Computed values

| formula | space group | method | remark | net magnetization [Bohr magnetons per atom] |
|---|---|---|---|---|
| TlSbTeSe | P2_1/c | r2SCAN meta-GGA | - | 0.0 |
| LaTiNbO6 | Pna21 | r²SCANh | - | 0.0 |
| Ca3Pd7B2 | R-3m | r2SCAN meta-GGA | - | 0.0 |
| LiHf2N3 | Immm | GGA-PBE | - | 0.0 |
| ordered Ta0.5Nb0.5NCl | P2_1/m | r²SCAN+rVV10 | - | 0.0 |
| Tl2Te3 | C2/c | r²SCAN+rVV10 | - | 0.0 |
| RbLiSO4 | Pna2_1 | PBE0 | - | 0.0 |
| Mg2Pd5CdPb2 | I4/m | r2SCAN meta-GGA | - | 0.0 |
| TlCuO | I-4m2 | r2SCAN meta-GGA | - | 0.0 |
| SiS2 | P21/c | r²SCAN+rVV10 | - | 0.0 |
| NpTa2O6 | P4/mmm | r2SCAN meta-GGA | the magnetic order is undecided | 0.4 |
| CrCl2 | C2/m | r²SCAN+U+rVV10 | - | 0.0 |